Compound, Symmetry, Theory, Result
NaUO2(BO3), Pbcm, DFT (r2SCAN), "hole eff. mass (c direction) 0.47 m0; m*h,b 3.5 m0"
Sr2CaF7, C2/m, DFT (r2SCAN), "hole effective mass perpendicular to the bc plane 7.7 m0; m*h,b 7.7 m0; hole eff. mass (c direction) 33 m0"
cuspidine-type Pr₄Ga₂O₉, -, DFT (r2SCAN), "m*h,a 8.4 m0; m*h,b 11 m0; hole effective mass mh* normal to the (001) plane 14 m0"
Mg2SiSe4, Pnma, DFT (r2SCAN), "m*h,b 0.67 m0; m*h,a 0.87 m0; hole eff. mass (c direction) 1.7 m0"
rhombohedral aluminum fluoride, -, DFT (r2SCAN), m* of holes parallel to the (001) plane 6.7 m0; hole eff. mass (c direction) 4.1 m0
Fr₄HfTe₄, I4̄2m, r2SCAN+rVV10, m* of holes parallel to the (001) plane 3.1 m0; hole eff. mass (c direction) 1.8 m0
C₃₂H₃₀Ag₂N₄O₈, P1̄, r2SCAN+rVV10, "m*h,a 2.9 m0; hole effective mass mh* normal to the (001) plane 27 m0"
alpha-MnMoO4-type chromium vanadate, -, r2SCAN+U, "m*h,b 4.5 m0; mh* (2° from a) 34 m0"
Cs₂Sn₂Se₃, P1̄, r2SCAN+rVV10, mh* (7° from a) 0.42 m0; effective mass of holes at 12° to the c-axis 1.4 m0; hole mass 5° off the (010) normal 3.7 m0
Rb6BiSb, P-6m2, r2SCAN+rVV10, m* of holes parallel to the (001) plane 2.3 m0; hole eff. mass (c direction) 5.3 m0
BiRuO4, Pc, DFT (r2SCAN), "hole mass 4° off [101] 0.59 m0; m*h,b 2.5 m0; hole mass 2° off [101̄] 3.3 m0"
Cs₂CoVSe₄, Fddd, r2SCAN+rVV10, "m*h,a 1.2 m0; hole eff. mass (c direction) 10 m0"
Ba2CdTeO6, R-3, DFT (r2SCAN), m* of holes parallel to the (001) plane 2.8 m0; hole eff. mass (c direction) 2.6 m0
NOBr, P21/c, r2SCAN+rVV10, "mh* (7° from c*) 1.3 m0; m*h,b 2.7 m0; mh* (7° from a) 4.9 m0"
CaNTe, P21/c, r2SCAN+rVV10, "m*h,b 0.25 m0; hole eff. mass (c direction) 0.82 m0; hole effective mass perpendicular to the bc plane 3.2 m0"